Computed values

Compound; Symmetry; System; Method; Remark; Result
CuHg2InS4; Pmn2_1; Sn-on-In substitution, in the growth limit that most favours this defect; r2SCAN with HSE06 band edges; -; "formation energy at the VBM for charge state +1 -0.46 eV; formation energy at the VBM for charge state 0 0.26 eV"
Y2TeSe2; Immm; F-on-Se substitution, in the growth limit that most favours this defect; r2SCAN+rVV10 with HSE06 band edges; -; "formation energy at the VBM for charge state +1 -0.29 eV; formation energy at the VBM for charge state 0 1.82 eV"
Cu3PSe4; I-42m; vacant Se site, in the growth limit that most favours this defect; r2SCAN with HSE06 band edges; further charges may be stable; formation energy at the VBM for charge state 0 1.21 eV
BaGaSnH; P3m1; Si-on-Ga substitution, equilibrated with the crystal's decomposition phases; r2SCAN with HSE06 band edges; -; "formation energy at the VBM for charge state +1 0.19 eV; formation energy at the VBM for charge state 0 1.00 eV; formation energy at the VBM for charge state -1 1.97 eV"